According to DFT-r2SCAN, L12 Rh3Ti has a conventional cell volume of 55.76 Å³ and a number of formula units Z of 1. At the DFT-r2SCAN level, Ba3In2Sn2 (Pmma) shows a conventional cell volume (14 atoms) of 539.4 Å³ and a volume per atom of 38.53 Å³. At the DFT-r2SCAN level, AsLa6P2Sb3 (C2/m) shows a conventional cell volume (Z = 2) of 762.7 Å³. According to DFT-PBEsol, rock-salt NaBr (Fm-3m) has a conventional cell volume (Z = 4) of 206.9 Å³. At the DFT-PBEsol level, ordered ZnS0.8Se0.2 (I-4m2) shows a conventional cell volume of 396.8 Å³, a number of atoms in the cell of 20 and a volume per atom of 19.84 Å³. According to DFT-r2SCAN, Sc3Zn4Si4 (Immm) has a conventional cell volume (22 atoms) of 357.9 Å³. At the DFT-PBE level, BaSrTiSnO6 (Pmmm) shows a conventional cell volume of 134.3 Å³ and a number of formula units Z of 1. At the DFT-r2SCAN level, Cu7Ni (Fm-3m) shows a conventional cell volume of 360.8 Å³ and a number of atoms in the cell of 32. According to r2SCAN+SOC, Pb7RuSn (P-6) has a conventional cell volume of 253.6 Å³ and a number of atoms in the cell of 9. At the DFT-r2SCAN level, AlB2 (P6/mmm) shows a conventional cell volume (Z = 1) of 25.40 Å³. According to DFT-r2SCAN, ScAlTeO6 (P321) has a conventional cell volume (27 atoms) of 289.7 Å³. According to DFT-r2SCAN, Ca2HPd2 (P4/mmm) has a conventional cell volume of 88.50 Å³ and a number of formula units Z of 1. According to SevenNet-0 (machine-learned potential), AlSe4Ta (I4_1md) has a conventional cell volume (Z = 4) of 573.4 Å³. According to DFT-r2SCAN, La3SbSi3 (Cmcm) has a conventional cell volume (Z = 4) of 759.1 Å³. According to DFT-PBEsol, La2NiO6Zn (R-3) has a conventional cell volume (hexagonal axes, 30 atoms) of 339.8 Å³ and a volume per atom of 11.33 Å³. According to DFT-PBEsol, Ir3LaRh2 (P6/mmm) has a conventional cell volume of 103.2 Å³ and a number of formula units Z of 1.